First-principles data

At the MACE-MPA-0 (machine-learned potential) level, Ag6AuIn in Pmm2 shows a cell volume (8 atoms) of 147.8 Å³ and a volume per atom of 18.48 Å³.
At the rev-vdW-DF2 level, Cd2HgSeTe2 in Imm2 shows a cell volume (12 atoms) of 410.5 Å³.
At the r2SCAN meta-GGA level, Ir3RhTa2Ti2 in Fmmm shows a cell volume (Z = 4) of 491.6 Å³.
At the PET-MAD-S 1.6 (machine-learned potential) level, tetragonal K2SnCl6 in P4/mnc shows a cell volume (18 atoms) of 504.3 Å³ and a volume per atom of 28.01 Å³.
According to r2SCAN meta-GGA, YZn in Cmcm has a cell volume (8 atoms) of 187.5 Å³ and a volume per atom of 23.44 Å³.
According to HSE06 hybrid DFT, AlFe2Mn in Fm-3m (remark: not the ground state; doubtful) has a cell volume (Z = 4) of 225.4 Å³ and a volume per atom of 14.09 Å³.
At the DFT (PBE) level, Ga3N4Y in Pm-3m shows a cell volume of 91.43 Å³ and a number of atoms in the cell of 8.
According to r2SCAN meta-GGA, N2RaTh in P63/mmc has a cell volume of 163.7 Å³ and a number of formula units Z of 2.